DFT results

| Formula | Space group | Theory | Remark | Result |
|---|---|---|---|---|
| UTcC2 | Pnma | SevenNet-0 (machine-learned potential) | - | unit-cell volume (16 atoms) 196.3 Å³; volume per atom 12.27 Å³ |
| BrFMg | P63/mmc, no. 194 | DFT (r2SCAN) | - | unit-cell volume (Z = 2) 137.7 Å³ |
| K2MnO4 | C2/m, no. 12 | r²SCAN+U | - | unit-cell volume 462.8 Å³; number of atoms in the cell 28 |
| AuMgPtSc | P4mm, no. 99 | DFT-LDA | - | unit-cell volume (4 atoms) 67.11 Å³ |
| ZrS | P4/nmm | DFT (r2SCAN) | - | unit-cell volume 72.02 Å³; number of formula units Z 2 |
| GaMnNi2 | I4/mmm, no. 139 | PET-OMat-S (machine-learned potential) | - | unit-cell volume (8 atoms) 96.54 Å³ |
| ScSi2Zr | P21/m, no. 11 | DFT (r2SCAN) | - | unit-cell volume 142.5 Å³; number of atoms in the cell 8 |
| Br2Ge3Se2 | Pc, no. 7 | r²SCAN+rVV10 | - | unit-cell volume 359.9 Å³; number of atoms in the cell 14 |
| GeIn2N4Sn | I-42m, no. 121 | SevenNet-l3i5 (machine-learned potential) | - | unit-cell volume 248.3 Å³; number of atoms in the cell 16 |
| AlCTi3 | Pm-3m, no. 221 | DFT (PBEsol) | - | unit-cell volume 70.98 Å³; number of atoms in the cell 5; volume per atom 14.20 Å³ |
| Pb5Au2O8 | I4/mmm | WC | - | unit-cell volume (Z = 2) 471.6 Å³ |
| HNaS2V2 | P4/mmm, no. 123 | r²SCAN+rVV10 | - | unit-cell volume 94.98 Å³; number of formula units Z 1 |
| HfV2O6 | P42/mnm | r²SCAN+U | - | unit-cell volume (Z = 2) 192.8 Å³ |
| Al7Cs3O12 | R3m, no. 160 | DFT (r2SCAN) | - | unit-cell volume (hexagonal axes) 948.4 Å³; number of atoms in the cell 66 |
| corundum-type Mg4O9Ta2 | - | DFT (r2SCAN) | - | unit-cell volume (Z = 2) 323.1 Å³ |
| Co7Si18 | C2/m, no. 12 | DFT (r2SCAN) | - | unit-cell volume 655.0 Å³; number of atoms in the cell 50 |
| (PCl3)(P4O9) | Cm | r²SCAN+D4 | - | unit-cell volume 632.7 Å³; number of atoms in the cell 34; volume per atom 18.61 Å³ |
| BaAl3 | Cmcm | DFT (r2SCAN) | - | unit-cell volume 418.9 Å³; number of atoms in the cell 16; volume per atom 26.18 Å³ |
| NaTlCaO3 | P21/m | DFT (r2SCAN) | - | unit-cell volume 164.2 Å³; number of atoms in the cell 12; volume per atom 13.68 Å³ |
| Cl6CuNiTl2 | P-3m1, no. 164 | DFT-LDA | doubtful | unit-cell volume (10 atoms) 211.0 Å³ |
| NbO8TaV2 | C2/m, no. 12 | PET-OMat-S (machine-learned potential) | - | unit-cell volume (24 atoms) 277.8 Å³ |
| Bi2KO6Ru | R3, no. 146 | GAM | doubtful | unit-cell volume (hexagonal axes) 491.6 Å³; number of formula units Z 3; volume per atom 16.39 Å³ |
| CrF3 | R-3c, no. 167 | PET-OMATPES (a learned potential that was trained on r²SCAN), at its own relaxed structure and not DFT's | - | unit-cell volume (hexagonal axes, 24 atoms) 274.6 Å³ |
| Sr2SbBr | I41/amd | PET-MAD-S 1.6 (machine-learned potential) | - | unit-cell volume (Z = 4) 587.0 Å³; volume per atom 36.69 Å³ |